Mo2IrCo5 (#38)
functional: rev-vdW-DF2
unit cell volume: 190.7 Å³
number of atoms in the cell: 16

Cu2NiSiO4 (P2/m)
functional: r2SCAN+U
unit-cell volume: 80.48 Å³
number of formula units Z: 1

VPtS4 (P2/m)
functional: rev-vdW-DF2
volume of the conventional unit cell (6 atoms): 108.4 Å³

Ga6AsSb5 (#21)
functional: DFT-PBEsol
unit-cell volume: 660.4 Å³
number of formula units Z: 2

LuWO4 (#2)
functional: r2SCAN+U
cell volume V: 148.4 Å³
number of atoms in the cell: 12
volume per atom: 12.37 Å³

WPt (P4/mmm)
functional: DFT-r2SCAN
cell volume (Z = 1): 30.58 Å³
volume per atom: 15.29 Å³

Ca4AgAsSe2 (#139)
functional: r2SCAN+rVV10
cell volume V: 426.7 Å³
number of atoms in the cell: 16
volume per atom: 26.67 Å³

PtZn2Ga (#194)
functional: BEEF-vdW
conventional cell volume: 132.3 Å³
number of atoms in the cell: 8

ordered Al0.4In0.6P0.6Sb0.4 (#8)
functional: PET-MAD-S 1.6 (machine-learned potential)
unit cell volume (20 atoms): 536.8 Å³
volume per atom: 26.84 Å³

LaCoIn2 (#63)
functional: DFT-PBE
cell volume V (Z = 8): 750.7 Å³

In2GaN3 (#44)
functional: rev-vdW-DF2
conventional cell volume (Z = 2): 175.1 Å³

cobalt(II) oxide (#12)
functional: r2SCAN+U
unit cell volume: 348.8 Å³
number of formula units Z: 18